First-principles data

Calculations on ordered Hf2Te0.5Se0.5 in P-6m2 with r²SCAN yield a volume of the conventional unit cell of 133.0 Å³ and a number of atoms in the cell of 6.
With PBEsol, we obtain for Na7O2(PO4) in Cc a unit cell volume of 784.0 Å³ and a number of formula units Z of 4.
Calculations on ZrZnF6 in R-3 with PBEsol yield a volume of the unit cell (hexagonal axes) of 386.3 Å³ and a number of atoms in the cell of 24.
With rVV10, we obtain for WVO5 in P4/n a volume of the conventional unit cell of 190.1 Å³ and a number of formula units Z of 2.
With GFN1-xTB (tight binding), we obtain for InGa3P3Sb in R3m a unit-cell volume (hexagonal axes, 24 atoms) of 585.4 Å³.
Calculations on FeSi in R-3m with SCAN+rVV10 yield a conventional cell volume (hexagonal axes) of 60.13 Å³, a number of formula units Z of 3 and a volume per atom of 10.02 Å³.
Calculations on InRhF6 in C2/m with HSE06+D3 yield a cell volume (Z = 2) of 217.4 Å³.
With AM05, we obtain for Zn4LaBa in P6/mmm a unit cell volume of 143.8 Å³ and a number of formula units Z of 1.
With PBEsol, we obtain for Cu3Pt in R-3m a conventional cell volume (hexagonal axes) of 150.5 Å³ and a number of formula units Z of 3.
With vdW-DF3-opt1, we obtain for BeO in F-43m a volume of the unit cell (Z = 4) of 54.78 Å³ and a volume per atom of 6.848 Å³.
Calculations on Hf2ZrVO8 in Cmmm with r²SCAN yield a conventional cell volume of 284.7 Å³, a number of atoms in the cell of 24 and a volume per atom of 11.86 Å³.
With PBEsol, we obtain for AlCr2B2 in Cmmm a cell volume (Z = 2) of 92.75 Å³ and a volume per atom of 9.275 Å³.
Calculations on In2Ga3Sb5 in R3m with r²SCAN yield a cell volume (hexagonal axes) of 942.3 Å³ and a number of formula units Z of 3.
Calculations on AgCl3 in C2 with PBE yield a conventional cell volume of 249.8 Å³ and a number of formula units Z of 2.
With r²SCAN, we obtain for ZnMn3C in Pm-3m a unit cell volume (5 atoms) of 62.66 Å³ and a volume per atom of 12.53 Å³.
With PBEsol, we obtain for γ-TiCu in P4/nmm a unit-cell volume (4 atoms) of 55.28 Å³ and a volume per atom of 13.82 Å³.
With HSE06, we obtain for MgLi2Ge in Fm-3m a unit-cell volume (16 atoms) of 249.3 Å³.
With PBEsol, we obtain for RuMgO4 in P2/c a unit cell volume of 127.6 Å³ and a number of atoms in the cell of 12.
With SevenNet-l3i5 (machine-learned potential), we obtain for AuBiF6 in Fm-3m a cell volume V of 668.7 Å³ and a number of formula units Z of 4.
With BEEF-vdW, we obtain for PdCs2Se8 in I4_1/acd a unit cell volume (Z = 8) of 3264 Å³.
Calculations on Ba2TaO4 in I4/mmm with MACE-MPA-0 (machine-learned potential) yield a cell volume V (Z = 2) of 236.6 Å³ and a volume per atom of 16.90 Å³.
Calculations on CuCs5SbAs in R3m with PET-OMat-S (machine-learned potential) yield a volume of the unit cell (hexagonal axes, 24 atoms) of 1040 Å³.
Calculations on beta-CuCNS in R3m with PET-MAD-S 1.6 (machine-learned potential) yield a unit-cell volume (hexagonal axes, Z = 3) of 203.4 Å³ and a volume per atom of 16.95 Å³.
With r²SCAN+rVV10, we obtain for BiCuSr in P6_3/mmc a unit-cell volume of 162.8 Å³, a number of formula units Z of 2 and a volume per atom of 27.14 Å³.